Simulation summary

## orthorhombic GdVO₃ (space group Pnma), (100) slab, outermost layer 2 O, subsurface Gd
r²SCAN+U results
tensile surface stress averaged over directions: 0.2 N/m